Ce4ThN5H4 (space group I-4) / r²SCAN / net spin moment 0.07 μ_B/atom
Ta3AlC2 MAX phase / r²SCAN / net spin moment 0.00 μ_B/atom
Sc2MnCo3 (space group P-3m1) / GGA-PBEsol / net spin moment 0.75 μ_B/atom
ordered K0.8Na0.2Cl (space group #166) / r2SCAN+rVV10 / net spin moment 0.00 μ_B/atom
CrRu2Ir5 (space group Fmm2) / r²SCAN / net spin moment 0.00 μ_B/atom
Pd7AgAu4 (space group #2) / r²SCAN / net spin moment 0.03 μ_B/atom
HfNb2P (space group Cmcm) / r²SCAN / net spin moment 0.00 μ_B/atom
IrBrCl6 (space group #15) / r2SCAN+rVV10 / net spin moment 0.00 μ_B/atom